First-principles data

## Cs$_{2}$ZrAs$_{2}$O$_{6}$ (space group No. 164)
DFT (r2SCAN) results
volume of the unit cell (Z = 1): 206.0 Å³

## Cu$_{4}$Cd$_{2}$Si$_{2}$TeSe$_{7}$ (space group No. 8)
DFT (r2SCAN) results
cell volume V: 751.4 Å³
number of formula units Z: 2